ZrH2S2 [C2/m] by PET-OMAD-S+D3(BJ) (machine-learned potential) -> cell volume 168.9 Å³, number of formula units Z 2
PbSrZr2O6 [P4/mmm] by DFT (PBE) -> cell volume V (Z = 1) 146.1 Å³, volume per atom 14.61 Å³
Mn₃Cu [Pm-3m, #221] by PET-OMat-S (machine-learned potential) -> unit-cell volume 47.95 Å³, number of formula units Z 1
Al₂InGaO₆ [P-6m2, #187] by DFT-LDA -> unit cell volume 107.2 Å³, number of formula units Z 1
RbLiH₂Br₂Cl₂ [C2, #5] by PBEsol+D3 -> conventional cell volume 376.1 Å³, number of formula units Z 2, volume per atom 23.51 Å³
Be₅CN₂ [P6₃mc, #186] by HSE06 hybrid DFT -> conventional cell volume 108.3 Å³, number of atoms in the cell 16
YAl7N8 [Cm] by r2SCAN meta-GGA -> volume of the conventional unit cell (Z = 2) 361.0 Å³, volume per atom 11.28 Å³
IrCu₂ [I4/mmm, #139] by CHGNet 0.3.0 (machine-learned potential) -> unit cell volume (Z = 2) 78.32 Å³
Hf3ZrNi4Ga2Bi2 [C2] by PET-OMat-S (machine-learned potential) -> cell volume V 448.4 Å³, number of formula units Z 2
Ca2AgSn [Fm-3m] by r2SCAN+SOC -> volume of the conventional unit cell (Z = 4) 423.8 Å³
Hf4Al3Ge5 [Pmm2] by r2SCAN meta-GGA -> conventional cell volume (Z = 1) 212.0 Å³
GaB₂NSb₂ [P3m1, #156] by PET-OMAD-S (machine-learned potential) -> cell volume V (Z = 1) 95.59 Å³
HfMo₂VO₈ [P-4m2, #115] by DFT (PBEsol) (remark: doubtful) -> cell volume V (12 atoms) 137.7 Å³
In₄AsBi₃ [R3m, #160] by SevenNet-l3i5 (machine-learned potential) -> volume of the unit cell (hexagonal axes, 24 atoms) 904.4 Å³, volume per atom 37.68 Å³
MnFe₂Pt₉ [P4/mmm, #123] by PET-OMat-S (machine-learned potential) -> unit cell volume 179.8 Å³, number of atoms in the cell 12, volume per atom 14.98 Å³
NbMoRuPt [Ama2, #40] by HSEsol+SOC -> volume of the conventional unit cell (Z = 4) 240.6 Å³
AgCu2AuSn2 [I4mm] by DFT (PBEsol) -> unit cell volume (12 atoms) 213.5 Å³, volume per atom 17.79 Å³
Cs3KAg2SbAs [Pm] by optB86b-vdW -> unit cell volume 293.6 Å³, number of formula units Z 1
Cr₃Ir₁₃ [Amm2, #38] by PET-OMat-S (machine-learned potential) -> cell volume V 450.0 Å³, number of atoms in the cell 32, volume per atom 14.06 Å³
CdBeSiTe₄ [I-4, #82] by HSE06+D3 -> cell volume (14 atoms) 391.0 Å³
Hf₂TiSe₄Te₂ [P3m1, #156] by rVV10 -> unit cell volume (Z = 1) 239.5 Å³
Sc₃CuGa₅ [P-62m, #189] by r2SCAN meta-GGA -> conventional cell volume 152.9 Å³, number of atoms in the cell 9
Ti₃NbSi₄ [Pmmm, #47] by PET-OMAD-S (machine-learned potential) -> cell volume V 116.4 Å³, number of formula units Z 1
Zn₂GeSiAs₄ [I-42m, #121] by HSE06 hybrid DFT -> cell volume V 354.8 Å³, number of formula units Z 2, volume per atom 22.18 Å³
Ti₃Mo₅ [P4/mmm, #123] by PET-OMat-S (machine-learned potential) -> unit cell volume 126.7 Å³, number of formula units Z 1
K₂AgP [Cmcm, #63] by r2SCAN meta-GGA -> cell volume 449.3 Å³, number of atoms in the cell 16, volume per atom 28.08 Å³
LaCu₆Ta₄Tc₄O₂₄ [P23, #195] by r2SCAN+U -> cell volume V 434.5 Å³, number of formula units Z 1
CsCl-type TiRu by MACE-MPA-0 (machine-learned potential) -> conventional cell volume 29.13 Å³, number of formula units Z 1
TaRu₂In [Fm-3m, #225] by DFT-LDA -> unit cell volume 244.6 Å³, number of formula units Z 4, volume per atom 15.29 Å³
KNb₂AsS₂ [P-6m2, #187] by r2SCAN+rVV10 -> unit cell volume (Z = 1) 114.2 Å³
Ba₂BeZrS₅ [Cmc2₁, #36] by r2SCAN+rVV10 -> unit cell volume 868.7 Å³, number of atoms in the cell 36, volume per atom 24.13 Å³
LaHf₂Ir₂ [I4/mmm, #139] by r2SCAN+SOC -> volume of the unit cell 223.8 Å³, number of formula units Z 2, volume per atom 22.38 Å³